Calculations on copper nickel selenide (CuNi2Se4) (Fd-3m) with r2SCAN yield an interband imaginary permittivity ε″ at 3 eV of 9.0 and an interband imaginary permittivity ε″ at 5 eV of 3.6.
With r2SCAN, we obtain for Ca7Mg (I4/mmm) an interband imaginary permittivity ε″ at 0.5 eV of 52, an interband imaginary permittivity ε″ at 0.75 eV of 23, an interband imaginary permittivity ε″ at 1 eV of 16, an interband imaginary permittivity ε″ at 1.25 eV of 15, an interband imaginary permittivity ε″ at 1.5 eV of 9.5 and an interband imaginary permittivity ε″ at 2 eV of 3.8.